## palladium diarsenide [Pa-3, #205]
PET-OMAD-S (machine-learned potential) results
volume of the unit cell: 215.3 Å³
number of atoms in the cell: 12
volume per atom: 17.94 Å³

## Li4CuI5 [R3m]
r2SCAN+rVV10 results
volume of the unit cell (hexagonal axes, Z = 3): 918.6 Å³

## NiCo3S4 [P-3m1]
r2SCAN+rVV10 results
volume of the unit cell: 670.6 Å³
number of formula units Z: 6

## ZnHPO4·H2O [P1, #1]
r2SCAN+rVV10 results
volume of the unit cell (Z = 1): 90.40 Å³

## BaSc2HfO6 [P4/mmm, #123]
MACE-MPA-0+D3(BJ) (machine-learned potential) results
volume of the unit cell: 130.3 Å³
number of formula units Z: 1
volume per atom: 13.03 Å³

## tetragonal barium carbide [I4/mmm, #139]
r2SCAN+D3 results
volume of the unit cell: 137.1 Å³
number of atoms in the cell: 6

## HfZrPtS6 [P3m1, #156]
rVV10 results
volume of the unit cell (Z = 1): 195.2 Å³

## Si5C [I-4m2, #119]
r2SCAN+rVV10 results
volume of the unit cell: 196.9 Å³
number of atoms in the cell: 12

## ScInGa2S6 [R3, #146]
WC results
volume of the unit cell (hexagonal axes, 30 atoms): 597.9 Å³
volume per atom: 19.93 Å³

## NaCu2PSe4 [I-42m, #121]
r²SCAN results
volume of the unit cell: 357.6 Å³
number of formula units Z: 2

## Al2SnO5 [Cmcm, #63]
SevenNet-0 (machine-learned potential) results
volume of the unit cell (32 atoms): 362.6 Å³

## Cd2Sn2PAs3 [C2, #5]
r²SCAN results
volume of the unit cell: 442.0 Å³
number of atoms in the cell: 16